{"compound": "VCo3Al2", "space_group": "P4/mmm, #123", "method": "PBEsol+SOC", "remark": "other calculations of this phase find no net moment", "total spin moment per formula unit [μB]": 2.11}
{"compound": "TiGeMoO6", "space_group": "Pc, #7", "method": "HSE06", "net magnetisation per formula unit [Bohr magnetons]": 0.00}
{"compound": "GeSiO4", "space_group": "I-4", "method": "r2SCAN", "total magnetic moment per formula unit [μB]": 0.00}
{"compound": "CaHfF6", "space_group": "Fm-3m", "method": "r2SCAN", "net magnetisation per formula unit [Bohr magnetons]": 0.00}
{"compound": "RbCoSe2", "space_group": "C2/c, #15", "method": "HSE06", "net magnetic moment [μB per formula unit]": 0.31}
{"compound": "ScPtBi", "space_group": "F-43m", "method": "r2SCAN+D4", "total spin moment [μB per formula unit]": 0.00}
{"compound": "ScTi2AsO6", "space_group": "R3, #146", "method": "PBEsol", "remark": "another spin order may be lower", "total magnetic moment [μB per formula unit]": 1.99}
{"compound": "Tl2CaFe3F12", "space_group": "C2/m, #12", "method": "r2SCAN+U", "magnetic moment [μB per formula unit]": 4.00}
{"compound": "Hf5ZrC4", "space_group": "C2/m, #12", "method": "r2SCAN", "total spin moment [μB per formula unit]": 0.00}
{"compound": "CaTiTa3V2Co2Ru4Sb7", "space_group": "R3m, #160", "method": "r2SCAN", "magnetic moment [μB/formula unit]": 0.00}
{"compound": "Na2FeSiSe4", "space_group": "I-4, #82", "method": "r2SCAN", "net moment [μB/formula unit]": 0.00}
{"compound": "Fe2BiNbO6", "space_group": "R3", "method": "PBEsol+U+SOC", "remark": "another spin order may be lower", "magnetic moment [μB/formula unit]": 8.00}
{"compound": "Zr10In3Sb3", "space_group": "P-62m, #189", "method": "r2SCAN", "net moment per formula unit [μB]": 0.00}
{"compound": "CuMnTeO6", "space_group": "P42nm, #102", "method": "r2SCAN", "magnetic moment [μB/formula unit]": 2.00}
{"compound": "Re2Se3Te", "space_group": "P3m1, #156", "method": "WC", "net moment per formula unit [μB]": 0.00}
{"compound": "Co2Al9", "space_group": "P21/c, #14", "method": "r2SCAN", "net magnetic moment [μB/formula unit]": 0.00}